rhombohedral GaAlTeS (space group R3m) by r²SCAN+rVV10 => unit cell volume (hexagonal axes) 310.4 Å³, number of formula units Z 3, volume per atom 25.87 Å³
cubic Mg₂ScNbO₆ (space group Fm3̄m) by MACE-MPA-0 (machine-learned potential) => unit cell volume (Z = 4) 523.7 Å³
monoclinic Al₄Se₃Te₃ (space group P2/m) by PBE+D3(BJ) => unit cell volume 237.6 Å³, number of formula units Z 1
Si7C (space group I-42m) by Tersoff (force field) => unit cell volume 270.4 Å³, number of atoms in the cell 16, volume per atom 16.90 Å³
tetragonal ScRhAu₂ (space group P4/mmm) by DFT (LDA) => unit cell volume (4 atoms) 63.62 Å³, volume per atom 15.91 Å³
Tl2CaBr4 (space group Pbam) by r²SCAN+rVV10 => unit cell volume 475.3 Å³, number of atoms in the cell 14
monoclinic NbWCu₂Al₄ (space group C2) by DFT (r2SCAN) => unit cell volume (Z = 6) 699.4 Å³
triclinic CH₂N₄ (space group P1) by PBEsol+D3(BJ) => unit cell volume 70.15 Å³, number of atoms in the cell 7